DFT results

When Li2CaSrH6 (P4/mmm) is calculated with PET-OMat-S (machine-learned potential), the unit cell volume (10 atoms) is 102.6 Å³ and the volume per atom is 10.26 Å³.